tetragonal CaLa₂MgFe (No. 123) by r²SCAN -> principal component of the electric field gradient at the iron site -4.64 ×10²¹ V/m², iron electric field gradient (EFG) asymmetry parameter 0.00
monoclinic Tl₂CO₃ (thallium(I) carbonate) (No. 12) by r2SCAN+rVV10 -> principal component of the electric field gradient at the carbon site 2.86 ×10²¹ V/m², carbon electric field gradient (EFG) asymmetry parameter 0.12
brownmillerite Sr₂Fe₂O₅ (No. 46) by r2SCAN+U -> principal component of the electric field gradient at the strontium site 3.95 ×10²¹ V/m², strontium electric field gradient (EFG) asymmetry parameter 0.26, magnitude of the Sr quadrupole coupling constant 29.1 MHz, highest Sr NQR frequency 4.83 MHz
tetragonal YSc₂AlO (No. 123) by r²SCAN -> principal component of the electric field gradient at the aluminum site 0.76 ×10²¹ V/m², aluminum electric field gradient (EFG) asymmetry parameter 0.00, magnitude of the Al quadrupole coupling constant 2.70 MHz, highest Al NQR frequency 0.809 MHz, principal component of the electric field gradient at the oxygen site -0.50 ×10²¹ V/m², oxygen electric field gradient (EFG) asymmetry parameter 0.00
Ca2Au15Bi2 (R-3m) by r²SCAN -> principal component of the electric field gradient at the calcium site 2.02 ×10²¹ V/m², calcium electric field gradient (EFG) asymmetry parameter 0.00, magnitude of the Ca quadrupole coupling constant 1.99 MHz, highest Ca NQR frequency 0.426 MHz, principal component of the electric field gradient at the bismuth site -14.9 ×10²¹ V/m², bismuth electric field gradient (EFG) asymmetry parameter 0.00
rhombohedral InSnO₂ (No. 166) by r²SCAN -> principal component of the electric field gradient at the oxygen site 0.49 ×10²¹ V/m², oxygen electric field gradient (EFG) asymmetry parameter 0.00, magnitude of the O quadrupole coupling constant 0.304 MHz, highest O NQR frequency 0.091 MHz
Mn2CoInN (P4/mmm) by r²SCAN -> principal component of the electric field gradient at the manganese site -7.88 ×10²¹ V/m², manganese electric field gradient (EFG) asymmetry parameter 0.17, magnitude of the Mn quadrupole coupling constant 62.8 MHz, highest Mn NQR frequency 18.7 MHz, principal component of the electric field gradient at the cobalt site -5.59 ×10²¹ V/m², cobalt electric field gradient (EFG) asymmetry parameter 0.62
rhombohedral Rb₃Pt₂O₆ (No. 148) by r²SCAN -> principal component of the electric field gradient at the rubidium site 5.52 ×10²¹ V/m², rubidium electric field gradient (EFG) asymmetry parameter 0.86, magnitude of the Rb quadrupole coupling constant 17.8 MHz, highest Rb NQR frequency 9.95 MHz
Sc2RuGaC (P4/mmm) by r²SCAN -> principal component of the electric field gradient at the scandium site -7.88 ×10²¹ V/m², scandium electric field gradient (EFG) asymmetry parameter 0.55, magnitude of the Sc quadrupole coupling constant 41.9 MHz, highest Sc NQR frequency 8.70 MHz, principal component of the electric field gradient at the ruthenium site -21.3 ×10²¹ V/m², ruthenium electric field gradient (EFG) asymmetry parameter 0.00
K6Po2O (P-3m1) by r2SCAN+rVV10 -> principal component of the electric field gradient at the oxygen site 3.03 ×10²¹ V/m², oxygen electric field gradient (EFG) asymmetry parameter 0.00, magnitude of the O quadrupole coupling constant 1.87 MHz, highest O NQR frequency 0.562 MHz
rhombohedral Ba₂Mg₃Ag (No. 166) by r²SCAN -> principal component of the electric field gradient at the barium site -4.98 ×10²¹ V/m², barium electric field gradient (EFG) asymmetry parameter 0.00, magnitude of the Ba quadrupole coupling constant 28.4 MHz, highest Ba NQR frequency 14.2 MHz, principal component of the electric field gradient at the magnesium site 0.48 ×10²¹ V/m², magnesium electric field gradient (EFG) asymmetry parameter 0.61
Rb3AlSb2 (Ibam) by r2SCAN+rVV10 -> principal component of the electric field gradient at the aluminum site 0.157 ×10²¹ V/m², aluminum electric field gradient (EFG) asymmetry parameter 0.00, magnitude of the Al quadrupole coupling constant 0.557 MHz, highest Al NQR frequency 0.167 MHz, principal component of the electric field gradient at the antimony site -17.9 ×10²¹ V/m², antimony electric field gradient (EFG) asymmetry parameter 0.27
hexagonal Ca(OH)Br (calcium hydroxide bromide) (No. 186) by r²SCAN -> principal component of the electric field gradient at the calcium site 3.66 ×10²¹ V/m², calcium electric field gradient (EFG) asymmetry parameter 0.00, magnitude of the Ca quadrupole coupling constant 3.62 MHz, highest Ca NQR frequency 0.775 MHz, principal component of the electric field gradient at the oxygen site 11.7 ×10²¹ V/m², oxygen electric field gradient (EFG) asymmetry parameter 0.00
BaIn2Te4 (P4/nbm) by r2SCAN+rVV10 -> principal component of the electric field gradient at the barium site 2.48 ×10²¹ V/m², barium electric field gradient (EFG) asymmetry parameter 0.00, magnitude of the Ba quadrupole coupling constant 14.2 MHz, highest Ba NQR frequency 7.08 MHz, principal component of the electric field gradient at the tellurium site -36.6 ×10²¹ V/m², tellurium electric field gradient (EFG) asymmetry parameter 0.23
trigonal SrMgCu₂Zn₂ (No. 164) by r²SCAN -> principal component of the electric field gradient at the zinc site 3.85 ×10²¹ V/m², zinc electric field gradient (EFG) asymmetry parameter 0.00, magnitude of the Zn quadrupole coupling constant 11.4 MHz, highest Zn NQR frequency 3.41 MHz
orthorhombic BaAgScSeS₂ (No. 63) by r²SCAN -> principal component of the electric field gradient at the silver site -4.38 ×10²¹ V/m², silver electric field gradient (EFG) asymmetry parameter 0.89, principal component of the electric field gradient at the barium site -3.24 ×10²¹ V/m², barium electric field gradient (EFG) asymmetry parameter 0.52, magnitude of the Ba quadrupole coupling constant 18.5 MHz, highest Ba NQR frequency 9.65 MHz